DFT results

Pd9Sn2Te [#123]
functional: r2SCAN
plasma frequency: 3.21 eV
r.m.s. Fermi speed: 4.13 ×10⁵ m/s
resistivity–mean free path product (ρλ): 21.4 ×10⁻¹⁶ Ω m²
ħω_p,min: 2.27 eV
ħω_p (max): 3.59 eV
resistivity–mean free path product along the best axis: 17.0 ×10⁻¹⁶ Ω m²

ZnIn6Sn2 [#12]
functional: r2SCAN
plasma frequency: 7.35 eV
r.m.s. Fermi speed: 11.1 ×10⁵ m/s
resistivity–mean free path product (ρλ): 10.7 ×10⁻¹⁶ Ω m²
ħω_p,min: 6.62 eV
ħω_p (max): 8.13 eV
resistivity–mean free path product along the best axis: 9.12 ×10⁻¹⁶ Ω m²

Ti8MoSb2 [#71]
functional: r2SCAN
plasma frequency: 1.70 eV
r.m.s. Fermi speed: 1.81 ×10⁵ m/s
resistivity–mean free path product (ρλ): 34.1 ×10⁻¹⁶ Ω m²
ħω_p,min: 1.16 eV
ħω_p (max): 1.91 eV
resistivity–mean free path product along the best axis: 27.7 ×10⁻¹⁶ Ω m²

La3Ta2As2N4 [#139]
functional: r2SCAN
plasma frequency: 2.23 eV
r.m.s. Fermi speed: 5.16 ×10⁵ m/s
resistivity–mean free path product (ρλ): 51.7 ×10⁻¹⁶ Ω m²
ħω_p,min: 0.30 eV
ħω_p (max): 2.72 eV
resistivity–mean free path product along the best axis: 34.7 ×10⁻¹⁶ Ω m²

Sr2Mg12Al7 [#147]
functional: r2SCAN
plasma frequency: 4.56 eV
r.m.s. Fermi speed: 6.96 ×10⁵ m/s
resistivity–mean free path product (ρλ): 18.3 ×10⁻¹⁶ Ω m²
ħω_p,min: 3.93 eV
ħω_p (max): 5.61 eV
resistivity–mean free path product along the best axis: 12.7 ×10⁻¹⁶ Ω m²

Ir2InGa2 [#139]
functional: r2SCAN
plasma frequency: 4.16 eV
r.m.s. Fermi speed: 7.35 ×10⁵ m/s
resistivity–mean free path product (ρλ): 21.5 ×10⁻¹⁶ Ω m²
ħω_p,min: 2.04 eV
ħω_p (max): 4.89 eV
resistivity–mean free path product along the best axis: 15.8 ×10⁻¹⁶ Ω m²

Ti2PdPtCu2In2 [#115]
functional: r2SCAN
plasma frequency: 2.82 eV
r.m.s. Fermi speed: 3.19 ×10⁵ m/s
resistivity–mean free path product (ρλ): 21.4 ×10⁻¹⁶ Ω m²
ħω_p,min: 2.72 eV
ħω_p (max): 2.88 eV
resistivity–mean free path product along the best axis: 20.2 ×10⁻¹⁶ Ω m²

Nb2S3 [#11]
functional: r2SCAN
plasma frequency: 2.08 eV
r.m.s. Fermi speed: 2.71 ×10⁵ m/s
resistivity–mean free path product (ρλ): 36.0 ×10⁻¹⁶ Ω m²
ħω_p,min: 0.64 eV
ħω_p (max): 2.86 eV
resistivity–mean free path product along the best axis: 21.3 ×10⁻¹⁶ Ω m²

LaGaSi [#194]
functional: r2SCAN
plasma frequency: 2.96 eV
r.m.s. Fermi speed: 5.52 ×10⁵ m/s
resistivity–mean free path product (ρλ): 32.3 ×10⁻¹⁶ Ω m²
ħω_p,min: 2.53 eV
ħω_p (max): 3.16 eV
resistivity–mean free path product along the best axis: 28.9 ×10⁻¹⁶ Ω m²

BaMg6Zn6 [#71]
functional: r2SCAN
plasma frequency: 4.52 eV
r.m.s. Fermi speed: 6.86 ×10⁵ m/s
resistivity–mean free path product (ρλ): 18.0 ×10⁻¹⁶ Ω m²
ħω_p,min: 3.73 eV
ħω_p (max): 5.55 eV
resistivity–mean free path product along the best axis: 12.9 ×10⁻¹⁶ Ω m²

BaRh5Sb3 [#63]
functional: r2SCAN
plasma frequency: 2.10 eV
r.m.s. Fermi speed: 2.67 ×10⁵ m/s
resistivity–mean free path product (ρλ): 32.0 ×10⁻¹⁶ Ω m²
ħω_p,min: 1.61 eV
ħω_p (max): 2.44 eV
resistivity–mean free path product along the best axis: 25.8 ×10⁻¹⁶ Ω m²

CaUP2 [#166]
functional: r2SCAN
plasma frequency: 1.77 eV
r.m.s. Fermi speed: 2.19 ×10⁵ m/s
resistivity–mean free path product (ρλ): 41.5 ×10⁻¹⁶ Ω m²
ħω_p,min: 1.26 eV
ħω_p (max): 1.97 eV
resistivity–mean free path product along the best axis: 34.0 ×10⁻¹⁶ Ω m²

K4Ce3MnSe8 [#166]
functional: r2SCAN+rVV10
plasma frequency: 0.10 eV
r.m.s. Fermi speed: 0.09 ×10⁵ m/s
resistivity–mean free path product (ρλ): 566 ×10⁻¹⁶ Ω m²
ħω_p,min: 0.02 eV
ħω_p (max): 0.13 eV
resistivity–mean free path product along the best axis: 383 ×10⁻¹⁶ Ω m²

Sr6Au5P [#71]
functional: r2SCAN
plasma frequency: 3.06 eV
r.m.s. Fermi speed: 4.53 ×10⁵ m/s
resistivity–mean free path product (ρλ): 25.6 ×10⁻¹⁶ Ω m²
ħω_p,min: 2.40 eV
ħω_p (max): 3.67 eV
resistivity–mean free path product along the best axis: 19.2 ×10⁻¹⁶ Ω m²

Ir4ZnAl3 [#47]
functional: r2SCAN
plasma frequency: 5.51 eV
r.m.s. Fermi speed: 10.6 ×10⁵ m/s
resistivity–mean free path product (ρλ): 17.5 ×10⁻¹⁶ Ω m²
ħω_p,min: 5.26 eV
ħω_p (max): 5.72 eV
resistivity–mean free path product along the best axis: 16.0 ×10⁻¹⁶ Ω m²

ScGa6Al2 [P21/c]
functional: r2SCAN
plasma frequency: 4.94 eV
r.m.s. Fermi speed: 7.05 ×10⁵ m/s
resistivity–mean free path product (ρλ): 15.3 ×10⁻¹⁶ Ω m²
ħω_p,min: 4.30 eV
ħω_p (max): 5.34 eV
resistivity–mean free path product along the best axis: 13.2 ×10⁻¹⁶ Ω m²